First-principles data

r2SCAN with HSE06 band edges gives a lithium vacancy in Li3HoSb2 in P-3m1, No. 164 (1a position (0, 0, 0), optimal growth conditions for forming this defect) (remark: Its formation energy is below zero at every Fermi level, so either the crystal takes up this defect in bulk, or a competing phase that would limit it isn't listed) a formation energy with Fermi level in mid gap of -0.26 eV.